* Li3YSe3 (R-3): r2SCAN meta-GGA bandgap pressure coefficient α_P -28.0 meV/GPa, theoretical V(dE_g/dV) 1.15 eV, theoretical a_V (lowest direct gap) 0.23 eV, B 41.0 GPa
* ZrOTe (P4/nmm, tetragonal): r2SCAN+rVV10 bandgap pressure coefficient α_P -28.8 meV/GPa, theoretical V(dE_g/dV) 1.11 eV, theoretical a_V (lowest direct gap) 1.93 eV, B 38.8 GPa
* YAl3C3 (P63/mmc, hexagonal): r2SCAN meta-GGA bandgap pressure coefficient α_P -9.1 meV/GPa, theoretical V(dE_g/dV) 1.53 eV, theoretical a_V (lowest direct gap) 1.70 eV, B 167 GPa
* Cs5BiO (Immm, orthorhombic): r2SCAN+rVV10 bandgap pressure coefficient α_P 294 meV/GPa, theoretical V(dE_g/dV) -3.10 eV, theoretical a_V (lowest direct gap) -2.49 eV, B 10.6 GPa
* RbGe3NbO9 (P-6c2, hexagonal): r2SCAN meta-GGA bandgap pressure coefficient α_P 46.5 meV/GPa, theoretical V(dE_g/dV) -3.14 eV, theoretical a_V (lowest direct gap) -3.86 eV, B 67.5 GPa
* KLiZnS2 (I-4m2, tetragonal): r2SCAN meta-GGA bandgap pressure coefficient α_P 94.1 meV/GPa, theoretical V(dE_g/dV) -3.13 eV, theoretical a_V (lowest direct gap) -2.63 eV, B 33.3 GPa
* Bi2CoMnO6 (C2/c, monoclinic): r2SCAN+U bandgap pressure coefficient α_P 17.0 meV/GPa, theoretical V(dE_g/dV) -2.18 eV, theoretical a_V (lowest direct gap) -2.95 eV, logarithmic volume derivative of the magnetic moment 0.24, B 128 GPa
* Ba5Ru2O9(O2) (C2/c): r2SCAN meta-GGA bandgap pressure coefficient α_P -11.3 meV/GPa, theoretical V(dE_g/dV) 1.00 eV, theoretical a_V (lowest direct gap) 0.79 eV, logarithmic volume derivative of the magnetic moment 0.16, B 88.8 GPa
* Co3TeO8 (P63mc, hexagonal): r2SCAN+U bandgap pressure coefficient α_P -21.6 meV/GPa, theoretical V(dE_g/dV) 3.24 eV, theoretical a_V (lowest direct gap) 0.64 eV, logarithmic volume derivative of the magnetic moment 2.06, B 150 GPa
* K3SbTe3 (P213): r2SCAN+rVV10 bandgap pressure coefficient α_P -36.5 meV/GPa, theoretical V(dE_g/dV) 0.48 eV, theoretical a_V (lowest direct gap) 0.46 eV, B 13.2 GPa
* CsV3[BP2O8(OH)2]2·2H2O (C2/m, monoclinic): r2SCAN+U bandgap pressure coefficient α_P 50.8 meV/GPa, theoretical V(dE_g/dV) -3.70 eV, theoretical a_V (lowest direct gap) -3.76 eV, logarithmic volume derivative of the magnetic moment 0.06, B 72.9 GPa
* Sr2PtHfO6 (P21/c, monoclinic): r2SCAN meta-GGA bandgap pressure coefficient α_P 22.3 meV/GPa, theoretical V(dE_g/dV) -4.03 eV, theoretical a_V (lowest direct gap) -4.01 eV, B 181 GPa
* LaCoN3 (P-1, triclinic): r2SCAN meta-GGA bandgap pressure coefficient α_P -30.9 meV/GPa, theoretical V(dE_g/dV) 1.90 eV, theoretical a_V (lowest direct gap) 1.05 eV, logarithmic volume derivative of the magnetic moment 10.5, B 61.6 GPa
* Mg2AuInS4 (I-42m, tetragonal): r2SCAN meta-GGA bandgap pressure coefficient α_P 48.8 meV/GPa, theoretical V(dE_g/dV) -3.09 eV, theoretical a_V (lowest direct gap) -3.09 eV, B 63.3 GPa
* Mg2Co3O8 (P-1, triclinic): r2SCAN+U bandgap pressure coefficient α_P -2.3 meV/GPa, theoretical V(dE_g/dV) 0.39 eV, theoretical a_V (lowest direct gap) 0.93 eV, logarithmic volume derivative of the magnetic moment 0.73, B 168 GPa
* SrNbF7 (P21/m, monoclinic): r2SCAN meta-GGA bandgap pressure coefficient α_P 0.6 meV/GPa, theoretical V(dE_g/dV) -0.03 eV, theoretical a_V (lowest direct gap) -0.46 eV, B 58.1 GPa
* BaAgFeF7 (Cc): r2SCAN+U bandgap pressure coefficient α_P -11.1 meV/GPa, theoretical V(dE_g/dV) 0.48 eV, theoretical a_V (lowest direct gap) 0.24 eV, logarithmic volume derivative of the magnetic moment -0.01, B 43.8 GPa
* Ca4PtO6 (R-3c, rhombohedral): r2SCAN meta-GGA bandgap pressure coefficient α_P 13.8 meV/GPa, theoretical V(dE_g/dV) -1.63 eV, theoretical a_V (lowest direct gap) -1.23 eV, B 118 GPa
* Rb2AuBi (Cmcm, orthorhombic): r2SCAN+rVV10 bandgap pressure coefficient α_P 214 meV/GPa, theoretical V(dE_g/dV) -3.34 eV, theoretical a_V (lowest direct gap) -3.34 eV, B 15.6 GPa
* CoAsO4 (C2/m, monoclinic): r2SCAN+U+rVV10 bandgap pressure coefficient α_P -12.5 meV/GPa, theoretical V(dE_g/dV) 0.52 eV, theoretical a_V (lowest direct gap) 0.02 eV, B 42.0 GPa
* C12H10N2S2 (P21, monoclinic): r2SCAN+rVV10 bandgap pressure coefficient α_P -30.8 meV/GPa, theoretical V(dE_g/dV) 0.33 eV, theoretical a_V (lowest direct gap) 0.65 eV, B 10.9 GPa
* Sc11Sb3O24 (P1, triclinic): r2SCAN meta-GGA bandgap pressure coefficient α_P 21.2 meV/GPa, theoretical V(dE_g/dV) -3.89 eV, theoretical a_V (lowest direct gap) -3.89 eV, B 184 GPa
* Mg2In2Se5 (P-3m1, trigonal): r2SCAN+rVV10 bandgap pressure coefficient α_P 53.8 meV/GPa, theoretical V(dE_g/dV) -1.96 eV, theoretical a_V (lowest direct gap) -1.96 eV, B 36.4 GPa
* Cd2(SO4)(OH)2 (C2/c, monoclinic): r2SCAN meta-GGA bandgap pressure coefficient α_P 37.5 meV/GPa, theoretical V(dE_g/dV) -2.72 eV, theoretical a_V (lowest direct gap) -2.85 eV, B 72.5 GPa